Simulation summary

Crystal & Symmetry & Case & Theory & Result \\
\hline
β-silver metavanadate & C2/m & - & r²SCAN with spin–orbit coupling & valence spin splitting 0.00 meV; valence spin splitting coefficient α 0.00 eV Å; conduction spin splitting 0.00 meV; conduction spin splitting coefficient α 0.00 eV Å \\
Sn4GeTe5 & I4/mmm & +3% axial strain in the [001] direction & MS0 & volume 31.1 Å³ per atom \\
Ca3Zn4 (010) & Immm & 8.8 Å thin film & HSE06 hybrid DFT & density of states within about 0.2 eV of the Fermi level 0.641 states/eV per atom \\
MnVO3 & Cmcm & - & r²SCAN+U & magnetisation 0.94 T \\